Simulation summary

Crystal  Symmetry  Theory  Result
ScNi3B  Pm-3m  r²SCAN  unit cell volume 58.40 Å³; number of atoms in the cell 5
hexagonal TaSi2  -  r²SCAN  unit cell volume 129.7 Å³; number of formula units Z 3